CuSeTe2Y4 (P2/m)
functional: r2SCAN+rVV10
product of resistivity and electron mean free path along the least favourable axis: 38.5 ×10⁻¹⁶ Ω m²

Au7Ca2Ge (P-4m2)
functional: r2SCAN meta-GGA
product of resistivity and electron mean free path along the least favourable axis: 20.5 ×10⁻¹⁶ Ω m²

FeIr6Mn (P4/mmm)
functional: r2SCAN meta-GGA
product of resistivity and electron mean free path along the least favourable axis: 9.13 ×10⁻¹⁶ Ω m²
current spin polarisation P: -9 %

LiTl3Mn2Cl9 (P-3m1)
functional: r2SCAN+U
product of resistivity and electron mean free path along the least favourable axis: 298 ×10⁻¹⁶ Ω m²
current spin polarisation P: 100 %

Al11LaPd (C2/m)
functional: r2SCAN meta-GGA
product of resistivity and electron mean free path along the least favourable axis: 15.8 ×10⁻¹⁶ Ω m²

C3Ga2N3V8 (P-3m1)
functional: r2SCAN meta-GGA
product of resistivity and electron mean free path along the least favourable axis: 307 ×10⁻¹⁶ Ω m²

AgPdZn6 (P-6m2)
functional: r2SCAN meta-GGA
product of resistivity and electron mean free path along the least favourable axis: 9.31 ×10⁻¹⁶ Ω m²

CoIr3Y2 (R-3m)
functional: r2SCAN meta-GGA
product of resistivity and electron mean free path along the least favourable axis: 24.5 ×10⁻¹⁶ Ω m²

GePt2 (I4/mmm)
functional: r2SCAN meta-GGA
product of resistivity and electron mean free path along the least favourable axis: 16.5 ×10⁻¹⁶ Ω m²

CaRuPd2Ga4 (R-3m)
functional: r2SCAN meta-GGA
product of resistivity and electron mean free path along the least favourable axis: 56.3 ×10⁻¹⁶ Ω m²

PdPt4Ag (P4/mmm)
functional: r2SCAN meta-GGA
product of resistivity and electron mean free path along the least favourable axis: 12.9 ×10⁻¹⁶ Ω m²
current spin polarisation P: 4 %

Co2Ge2Mg (I4/mmm)
functional: r2SCAN meta-GGA
product of resistivity and electron mean free path along the least favourable axis: 17.3 ×10⁻¹⁶ Ω m²

NiCu (P63/mmc)
functional: r2SCAN meta-GGA
product of resistivity and electron mean free path along the least favourable axis: 10.9 ×10⁻¹⁶ Ω m²

Ag6Al3Mg (P21/m)
functional: r2SCAN meta-GGA
product of resistivity and electron mean free path along the least favourable axis: 17.9 ×10⁻¹⁶ Ω m²

CoFe4Pt3 (I4/mmm)
functional: r2SCAN meta-GGA
product of resistivity and electron mean free path along the least favourable axis: 13.6 ×10⁻¹⁶ Ω m²
current spin polarisation P: 50 %

GeSiV (P3212)
functional: r2SCAN meta-GGA
product of resistivity and electron mean free path along the least favourable axis: 25.7 ×10⁻¹⁶ Ω m²
current spin polarisation P: -34 %